First-principles data

* Ni2Y2Si3 (Cmcm): r2SCAN meta-GGA average interband contribution to Im(ε) in the 800–2500 nm range 25
* Pd4Sc2GeSi (Amm2): r2SCAN meta-GGA average interband contribution to Im(ε) in the 800–2500 nm range 28
* Pd7ScTe2 (I4/mmm): r2SCAN meta-GGA average interband contribution to Im(ε) in the 800–2500 nm range 32
* ZnPd9Sc2 (P4/mmm): r2SCAN meta-GGA average interband contribution to Im(ε) in the 800–2500 nm range 28
* Ru2BaGe2 (Fddd): r2SCAN meta-GGA average interband contribution to Im(ε) in the 800–2500 nm range 24
* In3Rh4Ta (P4/mmm): r2SCAN meta-GGA average interband contribution to Im(ε) in the 800–2500 nm range 33
* Ti2MnIr2CuAl2 (P-4m2): r2SCAN meta-GGA average interband contribution to Im(ε) in the 800–2500 nm range 21
* Cr3GeN (P-421m): r2SCAN meta-GGA average interband contribution to Im(ε) in the 800–2500 nm range 33